First-principles data

Crystal; Symmetry; Case; Method; Local magnetic moment of the topmost Fe atoms [Bohr magnetons]
potassium sodium iron oxide KNa₂FeO₃; Pnma, No. 62; (110)-oriented surface, top layer KFeO, then Na₄O₄; r²SCAN+U; 3.52